DFT results

With r²SCAN, we obtain for Sc4Pd2AuGa (R-3m) a volume of 19 Å³ per atom.
With r²SCAN, we obtain for SrAgAu2Ga2 (P-3m1) a volume of 21 Å³ per atom.